First-principles data

Gd2MgPtO6 (space group P21/c) by harmonic phonons in HSE06 (as a correction to r2SCAN's, with PBEsol's Born charges) → mean phonon frequency by HSE06 346 cm⁻¹, zero-point energy by HSE06 64.4 meV per atom, lowest phonon among the waves that double the cell (negative if imaginary) by HSE06 57 cm⁻¹, top of the phonon spectrum by HSE06 687 cm⁻¹, root-mean-square displacement of O along one axis at 0 K by HSE06 0.0541 Å, mean force constant of O by HSE06 208 N/m